Calculations on cubic Cs4CaU3O12 (Im-3m, cubic) with r²SCAN shifted to the HSE06 gap yield a RI (long-wavelength limit) of 2.05, an electronic dielectric constant of 4.19, a n at 589 nm of 2.11, an Abbe value of 21, a direct optical absorption onset E_onset at 1 μm⁻¹ of 3.78 eV and a theoretical energy difference ΔE (absorption onset minus band gap) of 0.11 eV.
With r²SCAN shifted to the HSE06 gap, we obtain for BaInF5 (P212121) a RI (long-wavelength limit) of 1.56, an electronic dielectric constant of 2.44, a n at 589 nm of 1.57, an optical anisotropy Δn in the long-wavelength limit of 0.020, a birefringence Δn at 589 nm of 0.021 and an Abbe value of 80.
Calculations on monoclinic LiGaW2O8 (P2/c, monoclinic) with r²SCAN shifted to the HSE06 gap yield a RI (long-wavelength limit) of 2.15, an electronic dielectric constant of 4.63, a n at 589 nm of 2.21, an optical anisotropy Δn in the long-wavelength limit of 0.094, a birefringence Δn at 589 nm of 0.103 and an Abbe value of 28.
As measured, Ho2O3 (Ia-3) has a refractive index of 1.963 (C, at 589 nm). As measured, Ho2O3 (Ia-3) has an electronic permittivity of 3.56 (optical region, evaporated thin film). Calculations on cubic holmia with r²SCAN shifted to the HSE06 gap (remark: 4f levels left out) yield a RI (long-wavelength limit) of 1.89, an electronic dielectric constant of 3.59, a n at 589 nm of 1.92, an Abbe value of 46, a direct optical absorption onset E_onset at 1 μm⁻¹ of 5.55 eV and a theoretical energy difference ΔE (absorption onset minus band gap) of 0.02 eV.
Calculations on orthorhombic Sr2MnS3 (Pnma, orthorhombic) with r²SCAN shifted to the HSE06 gap yield a RI (long-wavelength limit) of 2.21, an electronic dielectric constant of 4.87, a n at 589 nm of 2.31, an optical anisotropy Δn in the long-wavelength limit of 0.030, a birefringence Δn at 589 nm of 0.042 and an Abbe value of 15.
Calculations on monoclinic CsRb3Cu2As2 (Pm, monoclinic) with r²SCAN+rVV10 shifted to the HSE06 gap yield a RI (long-wavelength limit) of 2.48, an electronic dielectric constant of 6.14, a n at 589 nm of 2.94, an optical anisotropy Δn in the long-wavelength limit of 0.301, a birefringence Δn at 589 nm of 0.672 and a direct optical absorption onset E_onset at 1 μm⁻¹ of 1.96 eV.
With r²SCAN shifted to the HSE06 gap, we obtain for trigonal InAlTeO6 (P-31c, trigonal) a RI (long-wavelength limit) of 1.88, an electronic dielectric constant of 3.54, a n at 589 nm of 1.91, an optical anisotropy Δn in the long-wavelength limit of 0.051, a birefringence Δn at 589 nm of 0.051 and an Abbe value of 42.
Calculations on trigonal RbTlClF (P3m1, trigonal) with r²SCAN+rVV10 shifted to the HSE06 gap yield a RI (long-wavelength limit) of 1.82, an electronic dielectric constant of 3.30, a n at 589 nm of 1.86, an optical anisotropy Δn in the long-wavelength limit of 0.014, a birefringence Δn at 589 nm of 0.011 and an Abbe value of 25.
With r²SCAN+rVV10 shifted to the HSE06 gap, we obtain for orthorhombic Ca2GeSe4 (Pnma, orthorhombic) a RI (long-wavelength limit) of 2.27, an electronic dielectric constant of 5.17, a n at 589 nm of 2.41, an optical anisotropy Δn in the long-wavelength limit of 0.093, a birefringence Δn at 589 nm of 0.121 and an Abbe value of 11.
Calculations on AgScSnS3 (Cmcm) with r²SCAN shifted to the HSE06 gap yield a RI (long-wavelength limit) of 3.04, an electronic dielectric constant of 9.23, a n at 589 nm of 4.10, an optical anisotropy Δn in the long-wavelength limit of 0.115, a birefringence Δn at 589 nm of 0.950 and a direct optical absorption onset E_onset at 1 μm⁻¹ of 2.06 eV.
Calculations on triclinic PoCl6F2 (P-1, triclinic) with r²SCAN+rVV10 shifted to the HSE06 gap yield a RI (long-wavelength limit) of 2.06, an electronic dielectric constant of 4.26, a n at 589 nm of 2.22, an optical anisotropy Δn in the long-wavelength limit of 0.635, a birefringence Δn at 589 nm of 0.823 and a direct optical absorption onset E_onset at 1 μm⁻¹ of 2.04 eV.
With r²SCAN+rVV10 shifted to the HSE06 gap, we obtain for C2H10N2O8P2Zn2 (C2/c) a RI (long-wavelength limit) of 1.60, an electronic dielectric constant of 2.56, a n at 589 nm of 1.61, an optical anisotropy Δn in the long-wavelength limit of 0.012, a birefringence Δn at 589 nm of 0.013 and an Abbe value of 76.
With r²SCAN shifted to the HSE06 gap, we obtain for monoclinic K3IrF6 (P2_1/c, monoclinic) a RI (long-wavelength limit) of 1.49, an electronic dielectric constant of 2.21, a n at 589 nm of 1.50, an optical anisotropy Δn in the long-wavelength limit of 0.005, a birefringence Δn at 589 nm of 0.005 and an Abbe value of 78.
Calculations on SrAu2O4 (I41/a) with r²SCAN shifted to the HSE06 gap yield a RI (long-wavelength limit) of 2.33, an electronic dielectric constant of 5.42, a n at 589 nm of 2.43, an optical anisotropy Δn in the long-wavelength limit of 0.212, a birefringence Δn at 589 nm of 0.245 and an Abbe value of 17.
Calculations on AcPaSi2O8 (I-4m2) with r²SCAN shifted to the HSE06 gap yield a RI (long-wavelength limit) of 1.90, an electronic dielectric constant of 3.62, a n at 589 nm of 1.95, an optical anisotropy Δn in the long-wavelength limit of 0.087, a birefringence Δn at 589 nm of 0.093 and an Abbe value of 26.
With r²SCAN+rVV10 shifted to the HSE06 gap, we obtain for hexagonal Ba2CuAgSb2 (P-6m2, hexagonal) a RI (long-wavelength limit) of 3.48, an electronic dielectric constant of 12.1, a n at 589 nm of 4.63, an optical anisotropy Δn in the long-wavelength limit of 0.648, a birefringence Δn at 589 nm of 0.523 and a direct optical absorption onset E_onset at 1 μm⁻¹ of 1.17 eV.